Simulation summary

| Crystal | Symmetry | Theory | Remark | Result |
|---|---|---|---|---|
| orthorhombic calcium selenate | Cmcm | DFT-PBEsol | - | cell volume V 333.0 Å³; number of atoms in the cell 24 |
| zinc blende gallium antimonide | - | DFT (LDA) | - | cell volume V 225.1 Å³; number of atoms in the cell 8 |
| trigonal Hg8S7Se | P3m1 | DFT-r2SCAN | - | cell volume V (16 atoms) 423.6 Å³ |
| cubic CuAuCa2 | Fm-3m | DFT-HSE06 | - | cell volume V (16 atoms) 382.4 Å³ |
| monoclinic Pu2ScCs3Se6 | C2/m | r2SCAN+rVV10 | - | cell volume V (Z = 2) 769.2 Å³ |
| cubic strontium titanate | Pm-3m | DFT-r2SCAN | - | cell volume V 59.80 Å³; number of formula units Z 1; volume per atom 11.96 Å³ |
| cubic platinum monobismuthide | Pm-3m | DFT-PBEsol | - | cell volume V 41.70 Å³; number of atoms in the cell 2 |
| trigonal Ge3PbC4 | P3m1 | GFN1-xTB (tight binding) | doubtful: it relaxed to a cell whose proportions differ from the given one's by over 8% | cell volume V (8 atoms) 141.3 Å³; volume per atom 17.67 Å³ |
| SrMoWS6 | C2 | DFT-r2SCAN | - | cell volume V (18 atoms) 428.0 Å³; volume per atom 23.78 Å³ |
| cubic Cr3B7O13Cl boracite | - | r2SCAN+U | - | cell volume V 1778 Å³; number of formula units Z 8 |
| L21 InPd2Ti | - | GAM | - | cell volume V (Z = 4) 275.3 Å³; volume per atom 17.21 Å³ |
| triclinic Al2GaIn5O12 | P1 | DFT-PBEsol | - | cell volume V 229.9 Å³; number of formula units Z 1 |
| tetragonal PoGa2S4 | I4/m | DFT-PBEsol | - | cell volume V (14 atoms) 329.2 Å³; volume per atom 23.51 Å³ |
| triclinic NbTiSi4 | P-1 | DFT-PBEsol | - | cell volume V 171.8 Å³; number of formula units Z 2; volume per atom 14.32 Å³ |
| orthorhombic CdSbSnI | Pmmn | PET-OMAD-S (machine-learned potential) | - | cell volume V 236.0 Å³; number of atoms in the cell 8 |
| monoclinic CdSnSeTe | Pm | DFT (LDA) | - | cell volume V 210.6 Å³; number of formula units Z 2 |
| rhombohedral PuCo2CsCl8 | R32 | r2SCAN+U+rVV10 | - | cell volume V (hexagonal axes, Z = 3) 1011 Å³ |
| hexagonal In3Zr4 | P6/mmm | DFT-r2SCAN | - | cell volume V 155.3 Å³; number of atoms in the cell 7; volume per atom 22.19 Å³ |
| tetragonal ZnBaSb2 | I4/mmm | DFT-r2SCAN | - | cell volume V 485.6 Å³; number of formula units Z 4; volume per atom 30.35 Å³ |
| monoclinic Sn4AuSb2 | C2/m | PET-OMAD-S (machine-learned potential) | - | cell volume V 391.2 Å³; number of atoms in the cell 14; volume per atom 27.94 Å³ |
| monoclinic Pd16ScZr | C2/m | SOGGA | - | cell volume V (36 atoms) 532.2 Å³ |
| tetragonal CuCo | P4/mmm | MEAM (force field) | - | cell volume V 23.30 Å³; number of formula units Z 1; volume per atom 11.65 Å³ |
| trigonal Ta5ZrC6 | P-3m1 | DFT-PBEsol | - | cell volume V 134.4 Å³; number of formula units Z 1 |
| tetragonal SnTa2GeO8 | I-4 | DFT-PBE | - | cell volume V 278.0 Å³; number of formula units Z 2; volume per atom 11.58 Å³ |